Simulation summary

DFT (r2SCAN) predicts that Rb2Li2GeO4 (P-1) has a heat capacity C_v at 50 K of 46.8 J/(mol K), a heat capacity C_v at 100 K of 88.2 J/(mol K), a heat capacity C_v at 200 K of 144.9 J/(mol K), a heat capacity C_v at 298 K of 175.5 J/(mol K), a heat capacity C_v at 600 K of 208.8 J/(mol K) and a heat capacity C_v at 1000 K of 218.7 J/(mol K).
DFT (r2SCAN) predicts that SrLaZnRuO6 (Pc) has a heat capacity C_v at 50 K of 37 J/(mol K), a heat capacity C_v at 100 K of 96 J/(mol K), a heat capacity C_v at 200 K of 169 J/(mol K), a heat capacity C_v at 298 K of 203 J/(mol K), a heat capacity C_v at 600 K of 236 J/(mol K) and a heat capacity C_v at 1000 K of 244 J/(mol K).
DFT (r2SCAN) predicts that Na5ReO6 (C2/m) has a heat capacity C_v at 50 K of 34 J/(mol K), a heat capacity C_v at 100 K of 100 J/(mol K), a heat capacity C_v at 200 K of 193 J/(mol K), a heat capacity C_v at 298 K of 238 J/(mol K), a heat capacity C_v at 600 K of 281 J/(mol K) and a heat capacity C_v at 1000 K of 293 J/(mol K).
DFT (r2SCAN) gives Li2CoGeS4 (Pc) a heat capacity C_v at 50 K of 35.2 J/(mol K), a heat capacity C_v at 100 K of 84.8 J/(mol K), a heat capacity C_v at 200 K of 148.8 J/(mol K), a heat capacity C_v at 298 K of 172.8 J/(mol K), a heat capacity C_v at 600 K of 192.0 J/(mol K) and a heat capacity C_v at 1000 K of 196.8 J/(mol K).